Computed values

- KNO3 phase IV in Pnma: r2SCAN mean K on-site force constant 36 N/m, mean N on-site force constant 939 N/m, mean O on-site force constant 372 N/m
- Y<sub>2</sub>BaF<sub>8</sub> in C2/m: r2SCAN mean Ba on-site force constant 94 N/m, mean Y on-site force constant 267 N/m, mean F on-site force constant 98 N/m
- Ni<sub>3</sub>Te<sub>2</sub> in P2<sub>1</sub>/m: r2SCAN mean Ni on-site force constant 94 N/m, mean Te on-site force constant 139 N/m
- Li<sub>2</sub>B<sub>10</sub>H<sub>10</sub> in P6<sub>4</sub>22: r2SCAN mean Li on-site force constant 32 N/m, mean B on-site force constant 437 N/m, mean H on-site force constant 151 N/m
- Cs2MoCl6 in Fm-3m: r2SCAN+U+rVV10 mean Cs on-site force constant 29 N/m, mean Mo on-site force constant 280 N/m, mean Cl on-site force constant 71 N/m
- AuLa in Pnma: r2SCAN mean La on-site force constant 70 N/m, mean Au on-site force constant 57 N/m
- AuCs<sub>3</sub>Ge<sub>4</sub> in Pmmn: r2SCAN mean Cs on-site force constant 23 N/m, mean Au on-site force constant 78 N/m, mean Ge on-site force constant 106 N/m
- LiOH in P4/nmm: r2SCAN+rVV10 mean Li on-site force constant 96 N/m, mean O on-site force constant 365 N/m, mean H on-site force constant 286 N/m
- Ac<sub>2</sub>O<sub>2</sub>Se in P-3m1: r2SCAN mean Ac on-site force constant 172 N/m, mean O on-site force constant 105 N/m, mean Se on-site force constant 84 N/m
- Rh<sub>2</sub>YSi<sub>2</sub> in I4/mmm: r2SCAN mean Y on-site force constant 103 N/m, mean Rh on-site force constant 233 N/m, mean Si on-site force constant 189 N/m
- M-NbGdO<sub>4</sub>: r2SCAN mean Gd on-site force constant 207 N/m, mean Nb on-site force constant 597 N/m, mean O on-site force constant 215 N/m
- Tb3WO6(BO3) in P63: r2SCAN mean Tb on-site force constant 220 N/m, mean W on-site force constant 693 N/m, mean B on-site force constant 652 N/m, mean O on-site force constant 261 N/m
- BiAgK<sub>2</sub> in Cmcm: r2SCAN+rVV10 mean K on-site force constant 24 N/m, mean Ag on-site force constant 53 N/m, mean Bi on-site force constant 77 N/m
- CoTiP<sub>2</sub>O<sub>8</sub> in P-1: r2SCAN+U mean Co on-site force constant 160 N/m, mean Ti on-site force constant 401 N/m, mean P on-site force constant 982 N/m, mean O on-site force constant 349 N/m
- HfLa<sub>2</sub>O<sub>5</sub> in Pnma: r2SCAN mean La on-site force constant 188 N/m, mean Hf on-site force constant 497 N/m, mean O on-site force constant 168 N/m
- Ni5Si in Cmmm: r2SCAN mean Ni on-site force constant 174 N/m, mean Si on-site force constant 133 N/m
- PtEuGe<sub>3</sub> in I4mm: r2SCAN mean Eu on-site force constant 59 N/m, mean Pt on-site force constant 173 N/m, mean Ge on-site force constant 117 N/m
- maricite FeNaPO<sub>4</sub>: r2SCAN+U mean Na on-site force constant 76 N/m, mean Fe on-site force constant 145 N/m, mean P on-site force constant 996 N/m, mean O on-site force constant 326 N/m
- SrAg2V4O12 in P4/nbm: r2SCAN mean Ag on-site force constant 54 N/m, mean Sr on-site force constant 112 N/m, mean V on-site force constant 748 N/m, mean O on-site force constant 242 N/m
- Cr<sub>2</sub>In<sub>2</sub>MnS<sub>6</sub> in C2/m: r2SCAN mean Mn on-site force constant 76 N/m, mean In on-site force constant 82 N/m, mean Cr on-site force constant 138 N/m, mean S on-site force constant 95 N/m
- CrBeEr<sub>3</sub>S<sub>7</sub> in P6<sub>3</sub>: r2SCAN mean Er on-site force constant 125 N/m, mean Be on-site force constant 132 N/m, mean Cr on-site force constant 188 N/m, mean S on-site force constant 132 N/m
- ordered TlTe<sub>0.5</sub>S<sub>1.5</sub> in Pnma: r2SCAN+rVV10 mean Tl on-site force constant 28 N/m, mean Te on-site force constant 184 N/m, mean S on-site force constant 80 N/m
- YMnAlO5 in Pbam: r2SCAN+U mean Y on-site force constant 233 N/m, mean Mn on-site force constant 506 N/m, mean Al on-site force constant 336 N/m, mean O on-site force constant 249 N/m
- CaTeO<sub>3</sub> in P2<sub>1</sub>: r2SCAN mean Ca on-site force constant 122 N/m, mean Te on-site force constant 531 N/m, mean O on-site force constant 209 N/m
- Na3Li3Fe2F12 in Ia-3d: r2SCAN+U mean Na on-site force constant 43 N/m, mean Li on-site force constant 92 N/m, mean Fe on-site force constant 358 N/m, mean F on-site force constant 111 N/m
- ordered Ga<sub>0.5</sub>Al<sub>1.5</sub>O<sub>3</sub> in P-1: r2SCAN mean Ga on-site force constant 405 N/m, mean Al on-site force constant 356 N/m, mean O on-site force constant 298 N/m
- Re<sub>2</sub>Ba<sub>6</sub>ON<sub>6</sub> in R-3: r2SCAN mean Ba on-site force constant 70 N/m, mean Re on-site force constant 511 N/m, mean O on-site force constant 56 N/m, mean N on-site force constant 180 N/m
- D022 Al<sub>3</sub>V: r2SCAN mean V on-site force constant 203 N/m, mean Al on-site force constant 149 N/m
- RuBaTeO<sub>6</sub> in P312: r2SCAN mean Ba on-site force constant 79 N/m, mean Ru on-site force constant 529 N/m, mean Te on-site force constant 638 N/m, mean O on-site force constant 211 N/m
- ordered Mg<sub>0.5</sub>Zn<sub>0.5</sub>Se in Pmn2<sub>1</sub>: r2SCAN+rVV10 mean Mg on-site force constant 105 N/m, mean Zn on-site force constant 95 N/m, mean Se on-site force constant 126 N/m
- KNiAl2(PO4)3·2H2O in C2/c: r2SCAN+U mean K on-site force constant 21 N/m, mean Ni on-site force constant 201 N/m, mean Al on-site force constant 385 N/m, mean H on-site force constant 269 N/m, mean P on-site force constant 1055 N/m, mean O on-site force constant 409 N/m
- NbTaBaS<sub>6</sub> in P3: r2SCAN+rVV10 mean Ba on-site force constant 47 N/m, mean Ta on-site force constant 219 N/m, mean Nb on-site force constant 233 N/m, mean S on-site force constant 133 N/m